First-principles data

3C-SiC in F-43m, Li on Si's site / DD-RSH-CAM / zero-phonon line for hole capture in charge state -1: 1.48 eV / dFC (hole capture, initial charge state -1): 0.37 eV / average phonon energy ⟨ħω⟩ for hole trapping at a defect of charge -1: 74 meV / Huang–Rhys factor (lower bound) for hole capture in the -1 charge state: 4.9 / classical barrier ΔEb for non-radiative hole capture in the -1 charge state: 0.84 eV / photoluminescence peak energy for radiative recombination of a valence-band hole with the defect in charge state -1: 1.11 eV
zircon ScVO4, N on the O site (N(O)) / r2SCAN with HSE06 band edges (remark: further charges may be stable) / ZPL energy for electron capture by the 0 charge state: 2.18 eV / relaxation energy E_rel (electron capture, initial charge 0): 0.84 eV / mean phonon energy ħω for electron capture at q = 0: 75 meV / peak emission energy Eem for electron capture at charge 0 (if radiative): 1.34 eV
Y4InGe3 in Pmm2 / r²SCAN / interband ε2 at 3 eV: 13 / interband ε2 at 5 eV: 9.3
FeIBr in P-1 / r2SCAN+U+rVV10 / nearest-neighbour Fe–Br distance: 2.48 Å / nearest-neighbour Fe–I distance: 2.66 Å
CsNi(CN)2Br in I4/mmm / r²SCAN / nearest-neighbour C–N distance: 1.16 Å / nearest-neighbour Ni–C distance: 1.84 Å / nearest-neighbour Ni–N distance: 2.03 Å / nearest-neighbour Ni–Br distance: 2.62 Å / nearest-neighbour Cs–Br distance: 3.57 Å
SbSe2(11-2) in C2/m, top layer SbSe2, then SbSe2, from the bulk band edges / HSE06 / VBM depth below vacuum: 5.48 eV
ilmenite-type ZnTiO3 / r²SCAN / orientationally averaged static dielectric constant ε(0): 23.5 / average polar optical phonon (POP) energy: 78 meV / mean phonon energy: 45 meV; vs experimental value: static permittivity 19 (microwave dielectric resonator)
HoMnB4 in Pbam / r²SCAN / distance between nearest boron atoms: 1.71 Å / nearest-neighbour Mn–B distance: 2.22 Å / nearest-neighbour Ho–B distance: 2.57 Å
Pd(AsF6)2 in P-1, p-type transport / HSE06+SOC (remark: The holes are so heavy that they may hop rather than move in bands, which the calculation assumes) / peak τ-scaled power factor σS²/τ at 300 K: 3.2 ×10¹⁰ W/(m K² s) / peak τ-scaled power factor σS²/τ at 600 K: 2.0 ×10¹⁰ W/(m K² s) / peak τ-scaled power factor σS²/τ at 900 K: 1.4 ×10¹⁰ W/(m K² s)
HfO2 in Pca2_1, complex formed by Mg on the Hf site and a vacancy on the O sublattice (Mg(Hf)–V(O)) / r²SCAN (remark: the host may rearrange around Mg_Hf–v_O(+2); the host may rearrange around Mg_Hf(0)) / E_bind ((Mg(Hf)-V(O))^{••} formed from Mg(Hf)^{×} + V(O)^{••}, isolated defects minus complex): 1.48 eV
BeCd3S4 in P-43m, +1% biaxial strain in the (001) plane / MACE-MPA-0+D3(BJ) (machine-learned potential) / energy difference ΔE with respect to the unstrained lattice: 0.797 meV atom⁻¹ / direction-averaged in-plane stress σip (positive for tension): 0.584 GPa
HgGa4P4Se in R3m / r²SCAN (remark: signs depend on the cell's orientation) / electronic contribution to the Pockels coefficient r22: 2.37 pm/V / electronic contribution to the Pockels coefficient r51: 1.65 pm/V / electronic contribution to the Pockels coefficient r33: -3.25 pm/V / electronic contribution to the Pockels coefficient r13: 1.76 pm/V
AcGeIrO6 in P-31c / r²SCAN / energy above the convex hull: 15 meV atom⁻¹ / atomisation energy per atom: 5.53 eV per atom / mass per unit volume: 7.96 g cm⁻³ / spin-orbit-corrected formation energy per atom: -2.028 eV per atom
CaMg2Au in Cmcm / r²SCAN / vibrational free energy F_vib at T = 50 K: 28 meV atom⁻¹ / vibrational free energy F_vib at T = 100 K: 23 meV atom⁻¹ / vibrational free energy F_vib at T = 200 K: 2 meV atom⁻¹ / vibrational free energy F_vib at T = 298 K: -31 meV atom⁻¹ / vibrational free energy F_vib at T = 600 K: -174 meV atom⁻¹ / vibrational free energy F_vib at T = 1000 K: -423 meV atom⁻¹
MgBeZn2Te4 in P3m1 / PET-MAD-S 1.6 (machine-learned potential) / compression modulus: 44 GPa
MnGaPaO5 in C2/c / r2SCAN+U / total magnetic moment per atom: 0.00 μB per atom
LiAgPd2F8 in Cmmm / r²SCAN / average net Bader charge per Li atom: 0.93 e / average net Bader charge per Ag atom: 0.99 e / average net Bader charge per Pd atom: 1.57 e / average net Bader charge per F atom: -0.63 e
Ba3SSe2 in P-3m1 / PBEsol / electron band mass: 0.41 m₀
Ti3TaSn2 in Cmmm, 119Sn Mössbauer spectrum / r²SCAN / isomeric shift of Sn referred to CaSnO3 or SnO2: 1.60 mm/s / quadrupolar splitting for Sn: -0.32 mm/s / electric field gradient (EFG) Vzz at tin nuclei: 3.49 ×10²¹ V/m² / electric field gradient asymmetry η at the tin nucleus: 0.79
Sn2CGe in P-4m2 / PBEsol / formation energy per atom: 0.59 eV per atom
Ca4PdIn in C2/c / r²SCAN / N(EF): 0.64 per eV per atom
MoRh4Ir in Cmmm / r²SCAN / calculated electronic band gap Eg with SOC included: 0.00 eV
LaIrPtAl5 in Imm2 / r²SCAN / real dielectric function ε1(633 nm): -2.3 / ε″(633 nm): 19
GaSeS in Pmna / HSE06 / calculated band gap: 2.23 eV